Computed values

At the r2SCAN+rVV10 level, AgIn3Sb2Se2 in P-4m2, No. 115 shows a Λ50 at room temperature (phonon BTE, r2SCAN) of 12.8 nm and a 4-phonon to total scattering rate ratio for heat-carrying modes (phonon BTE, r2SCAN, 300 K) of 38.5 %. At the HSE06 + spin-orbit coupling level, holes in tetragonal perovskite SZO shows a maximum power factor divided by relaxation time at room temperature of 27 ×10¹⁰ W/(m K² s), a maximum power factor divided by relaxation time at 600 K of 54 ×10¹⁰ W/(m K² s) and a maximum power factor divided by relaxation time at 900 K of 69 ×10¹⁰ W/(m K² s). According to r2SCAN meta-GGA, the interface between AuZr and a-ZrO2 (remark: a learned potential made the glass; this method failed a lab check: effective work function on HfO₂) has a gate electrode EWF of 3.71 eV. At the vdW-DF3-opt2 level, tin hypothiodiphosphate (Sn2P2S6) in Pc, No. 7 shows a ΔEf of -0.4 eV/atom. According to r2SCAN and r2SCAN+rVV10, C2H4AgN5O5 in Cc has a frequency of the highest polar LO mode of 3460 cm⁻¹. At the HSE06 hybrid DFT level, Pb_Sn in Sc3BSn in R-3m, No. 166 (1 in 7) (remark: doubtful: it includes the strain energy of another functional's geometry) shows a substitution energy of 0.3 eV. According to HSE06 hybrid DFT, Nb4Cu3 in P6/mmm, No. 191 has a calculated Eg of 0.0 eV. According to r2SCAN meta-GGA, Cs2NaAg3F12 in R-3, No. 148 has a cesium 5p occupation number per atom of 6.0, an occupied Cs 5p band centre relative to the VBM of -4.41 eV, a silver 4d occupation number per atom of 8.9, an occupied Ag 4d band centre relative to the VBM of -2.89 eV, a fluorine 2p occupation number per atom of 5.6 and an occupied F 2p band centre relative to the VBM of -1.89 eV.